Calculated properties

hexagonal KLaO2 (potassium lanthanum oxide) (P63/mmc) was studied in r2SCAN+D3(BJ)-ATM, where its cell volume V equals 147.7 Å³ and its number of formula units Z equals 2.
Within DFT-HSE06, rhombohedral La3In3Sc2O12 (lanthanum indium scandium oxide) (R3) is found to have a conventional cell volume (hexagonal axes, Z = 3) of 875.4 Å³.
hexagonal barium zirconium selenide (P63/mmc) was studied in DFT-PBEsol, where its unit cell volume (10 atoms) equals 271.5 Å³.
Within DFT-PBE, InAlPSb (P3m1) is found to have a unit cell volume of 112.9 Å³ and a number of atoms in the cell of 4.
Within PET-OMAD-S (machine-learned potential), tetragonal intermetallic ScNb8 (I4/mmm) is found to have a unit cell volume (Z = 2) of 323.7 Å³ and a volume per atom of 17.99 Å³.
Within DFT-r2SCAN, tetragonal lithium indate (I41/amd) is found to have a unit-cell volume of 174.6 Å³ and a number of formula units Z of 4.
tetragonal intermetallic Sc3Ir2Sn (P4/mmm) was studied in DFT-PBEsol, where its conventional cell volume equals 109.8 Å³ and its number of formula units Z equals 1.
Within DFT-r2SCAN, orthorhombic BaB8C2N6 (Pnnm) is found to have a cell volume V of 468.5 Å³ and a number of atoms in the cell of 34.
Within SevenNet-l3i5 (machine-learned potential), monoclinic Sr2TaSnO6 (strontium tantalum tin oxide) (C2/m) is found to have a cell volume V of 287.2 Å³, a number of atoms in the cell of 20 and a volume per atom of 14.36 Å³.
hexagonal Mg2Pt3O8 (magnesium platinum oxide) (P63mc) was studied in DFT-r2SCAN, where its unit cell volume equals 295.4 Å³, its number of atoms in the cell equals 26 and its volume per atom equals 11.36 Å³.
rhombohedral intermetallic NdLu2Ni9 (R-3m) was studied in DFT-r2SCAN, where its unit cell volume (hexagonal axes) equals 502.6 Å³ and its number of formula units Z equals 3.
GeSi3 (P3m1) was studied in GFN1-xTB (tight binding), where its cell volume (8 atoms) equals 180.4 Å³.
Within DFT-r2SCAN, HfZr2Ni3PdAs4 (Pm) is found to have a unit cell volume of 183.4 Å³, a number of formula units Z of 1 and a volume per atom of 16.67 Å³.
tetragonal intermetallic Rh2Al3 (I4/mmm) was studied in PET-OMAD-S (machine-learned potential), where its conventional cell volume (10 atoms) equals 135.9 Å³ and its volume per atom equals 13.59 Å³.
Within DFT-HSE06, monoclinic Ca2N2S (C2/c) is found to have a unit-cell volume (Z = 4) of 362.2 Å³.
Within PET-OMAD-S (machine-learned potential), orthorhombic SrHfMo2P6 (strontium hafnium molybdenum phosphide) (Pma2) is found to have a unit cell volume (Z = 2) of 343.9 Å³.
Within DFT-r2SCAN, Fr2LuInI6 (Fm-3m) is found to have a unit cell volume of 1989 Å³ and a number of formula units Z of 4.
orthorhombic ZrSnSe3 (zirconium tin selenide) (Pnma) was studied in DFT-r2SCAN, where its volume of the unit cell (Z = 4) equals 567.6 Å³.
Within DFT-PBEsol, triclinic In2SnGeAs2 (P1) is found to have a cell volume V of 148.0 Å³ and a number of atoms in the cell of 6.
Within r2SCAN+rVV10, monoclinic KS9 (potassium sulfide) (P21) is found to have a cell volume of 1113 Å³, a number of atoms in the cell of 40 and a volume per atom of 27.83 Å³.
trigonal HfTi2C3 (hafnium titanium carbide) (P-3m1) was studied in DFT-PBE, where its volume of the unit cell equals 65.97 Å³ and its number of atoms in the cell equals 6.
Within DFT-r2SCAN, rhombohedral strontium tin oxide (R-3) is found to have a unit cell volume (hexagonal axes) of 441.3 Å³, a number of formula units Z of 6 and a volume per atom of 14.71 Å³.
CaMg3As2N6 (P1) was studied in DFT-PBEsol, where its cell volume equals 152.6 Å³ and its number of atoms in the cell equals 12.
rock-salt ScSb (Fm-3m) was studied in DFT-r2SCAN, where its conventional cell volume equals 203.7 Å³ and its number of formula units Z equals 4.